{"formula": "Cu2MgS2", "sg": "P-3m1", "case": "holes", "xc": "r2SCAN + SOC", "thermopower at 600 K for a doping level of 1e+18 cm⁻³ [μV/K]": 680, "thermopower at 600 K for a doping level of 1e+19 cm⁻³ [μV/K]": 482, "thermopower at 600 K for a doping level of 1e+20 cm⁻³ [μV/K]": 286, "thermopower at 600 K for a doping level of 1e+21 cm⁻³ [μV/K]": 127}
{"formula": "NiCu2Al", "sg": "F-43m", "case": "constrained to the PtCu2Al lattice", "xc": "SevenNet-0 (machine-learned potential)", "lowest ω_opt(Γ) (< 0 if imaginary) [1/cm]": 116.2}
{"formula": "Na3LiWO5", "sg": "P-1", "xc": "r²SCAN", "formation energy relative to the convex hull [meV per atom]": 0.0, "cohesive energy (E_coh) [eV atom⁻¹]": 4.93, "ρ [g cm⁻³]": 4.98, "formation energy E_f calculated with spin–orbit coupling (SOC) [eV atom⁻¹]": -2.226}
{"formula": "YScAu2Ge2", "sg": "P3m1", "xc": "r²SCAN", "electronic density of states N(E_F) with SO coupling [per eV per atom]": 0.15}
{"formula": "GaAl3InBAs6", "sg": "Cm", "xc": "r2SCAN+D3(BJ)", "formation energy per atom [eV atom⁻¹]": -0.32}
{"formula": "Y2MoO3(SeO3)3", "sg": "P-1", "case": "Mg incorporated on the Y sublattice, Wyckoff position 2i (0.27, 0.36, 0.49), at the chemical potential limit that most favours the defect", "xc": "r2SCAN with HSE06 band edges", "E_form (E_F at midgap) [eV]": 0.95}
{"formula": "CsCmSiS4", "sg": "Pnma", "xc": "r2SCAN+rVV10", "net magnetic moment [μB per formula unit]": 0.00}
{"formula": "LiNb4O6", "sg": "Pmmm", "xc": "r²SCAN", "EFG V_zz (Li) [×10²¹ V/m²]": 0.29, "η_Q(Li)": 0.04, "abs(C_Q) for Li [MHz]": 0.281, "highest NQR transition frequency for Li [MHz]": 0.140}
{"formula": "Ti2AsF", "sg": "P4mm", "xc": "r2SCAN+rVV10", "ρ [g cm⁻³]": 4.82, "energy relative to the most stable decomposition products [meV per atom]": 187, "cohesive energy (E_coh) [eV atom⁻¹]": 5.17, "density of states at the Fermi energy [per eV per atom]": 0.53}
{"formula": "MgHfZr", "sg": "I4mm", "xc": "r²SCAN", "computed E_g [eV]": 0.00}
{"formula": "Tm4Zr3O12", "sg": "P-1", "xc": "r²SCAN", "formation energy per atom [eV atom⁻¹]": -3.92}
{"formula": "In2AsP", "sg": "P-4m2", "xc": "Boltzmann equation in r2SCAN+rVV10", "relative coherence contribution to the lattice thermal conductivity at 300 K (BTE, r2SCAN) [%]": 0.09, "max/min LTC anisotropy at 300 K (DFT-r2SCAN + BTE)": 1.07, "smallest principal value of the lattice thermal conductivity tensor at 300 K from the Boltzmann transport equation with r²SCAN [W m-1 K-1]": 36.00, "average frequency-normalised phonon linewidth at 300 K (Boltzmann transport, r2SCAN) [%]": 0.82, "average lattice thermal conductivity at 300 K from the Boltzmann transport equation with r2SCAN [W m-1 K-1]": 37.78}
{"formula": "HfZn3AlGa2", "sg": "C2/m", "case": "ordered, space group C2/m, 33% unlike pairs", "xc": "PET-MAD-S 1.6 (machine-learned potential)", "mean atomic volume [A^3/atom]": 17.8}
{"formula": "Sc6As2PSe3", "sg": "C2/m", "xc": "PET-MAD-S 1.6 (machine-learned potential)", "compression modulus [GPa]": 85}
{"formula": "Ir2SnGeSe8", "sg": "P-1", "xc": "r2SCAN+D3(BJ)", "mean atomic volume [A^3/atom]": 22.4}
{"formula": "KAg5S3", "sg": "P-62c", "xc": "r²SCAN", "electron effective mass for density of states calculations [m_e]": 0.18, "effective conduction band density of states (300 K) [cm^-3]": 1.9e+18, "energy separation between the two lowest conduction bands [eV]": 0.69, "hole effective mass [m_e]": 1.0, "hole density-of-states effective mass [m_e]": 1.8, "N_v at 300 K [cm^-3]": 6e+19}
{"formula": "Hf4Co2Zn5", "sg": "P2/m", "xc": "r²SCAN", "density of states at the Fermi energy [per eV per atom]": 0.56}
{"formula": "Ca5PtAu4", "sg": "P4/mmm", "xc": "r²SCAN", "remark": "metallic, and in good metals electrons carry most of the heat", "B/G": 2.34, "compressional wave velocity [km/s]": 3.29, "shear wave velocity [km/s]": 1.72, "average sound velocity [km/s]": 1.92, "θ_D [K]": 201, "lower limit of lattice thermal conductivity [W m-1 K-1]": 0.46}
{"formula": "Ga2IrO6", "sg": "P4_2/mnm", "xc": "HSE", "computed E_g [eV]": 1.03}
{"formula": "lanthanum diarsenide (LaAs2)", "sg": "P2_1/c", "case": "O incorporated on the As sublattice, reduced coordinates (0.46, 0.15, 0.67), position 4e", "xc": "DD-RSH-CAM", "(0/−1) defect level above the top of the valence band [eV]": 0.01, "(0/−1) defect level below the bottom of the conduction band [eV]": 0.24}
{"formula": "(H3O)Fe(AsF6)2F", "sg": "Pnma", "xc": "r2SCAN+U+rVV10 shifted to the HSE06 gap", "photon energy at which the direct absorption coefficient reaches 1 μm⁻¹ [eV]": 5.67, "computed onset energy in excess of the band gap E_g [eV]": 2.37, "photon energy at which the direct absorption coefficient reaches 10 μm⁻¹ [eV]": 7.63, "direct-transition absorption coefficient α(589 nm) [per μm]": 0.00, "ideal solar cell efficiency for a 0.5 μm thick absorber with direct absorption only [%]": 0.1}
{"formula": "ordered CdSe0.5Te0.5", "sg": "Pmn2_1", "case": "(110) surface, 8.0-Å-thick slab", "xc": "r²SCAN", "surface ionization energy [eV]": 5.62}
{"formula": "CsTbS2", "sg": "R-3m", "case": "CB electrons", "xc": "r2SCAN + SOC", "maximum PF/τ at 300 K [×10¹⁰ W/(m K² s)]": 11, "maximum PF/τ at 600 K [×10¹⁰ W/(m K² s)]": 31, "maximum PF/τ at 900 K [×10¹⁰ W/(m K² s)]": 55}
{"formula": "Ca2Pd3", "sg": "Immm", "xc": "PET-OMat-S (machine-learned potential)", "lowest ω_opt(Γ) (< 0 if imaginary) [1/cm]": 63.82}